Calculated properties

r2SCAN predicts that TiMnPt2 [P4/mmm] has a magnetic moment of 0.7 μB per formula unit. PBE gives MgAs$_2$O$_4$ [P2$_1$] a magnetic moment of 0.00 μB per formula unit. r2SCAN+rVV10 predicts that Zr2Br5Cl [Amm2] has a magnetic moment of 0.00 μB per formula unit. HSE06+D3 gives ZnSn$_2$F$_6$ [R3] a magnetic moment of 0.00 μB per formula unit. r2SCAN predicts that LiMg$_2$Rh [P6$_3$/mmc] has a magnetic moment of 0.00 μB per formula unit. r2SCAN gives CsLi$_4$Cl$_5$ [Amm2] a magnetic moment of 0.00 μB per formula unit. r2SCAN gives ThAu$_2$P$_2$ [P$\bar{3}$m1] a magnetic moment of 0.00 μB per formula unit. r2SCAN predicts that La$_6$CoIn$_2$ [Amm2] has a magnetic moment of 0.00 μB per formula unit. r2SCAN predicts that Pt4Ge [Cmmm] has a magnetic moment of 0.00 μB per formula unit. HSE06 gives BaGe$_3$O$_4$ [P$\bar{6}$2c] a magnetic moment of 0.00 μB per formula unit. LAK predicts that MoTlF$_6$ [Fm$\bar{3}$m] (remark: another spin order may be lower) has a magnetic moment of 1.00 μB per formula unit. r2SCAN+rVV10 gives TaS [P4/nmm] a magnetic moment of 0.00 μB per formula unit. r2SCAN+U gives CoFeSi$_2$O$_6$ [P2$_1$/c] a magnetic moment of 0.00 μB per formula unit. r2SCANh predicts that RbOCN [Ima2] has a magnetic moment of 0.00 μB per formula unit. r2SCAN+rVV10 predicts that orthorhombic TaCuRb2Te4 [Fddd, #70] has a magnetic moment of 0.00 μB per formula unit. LDA predicts that RhNiCu2 [I-4m2] (remark: another spin order may be lower) has a magnetic moment of 0.54 μB per formula unit.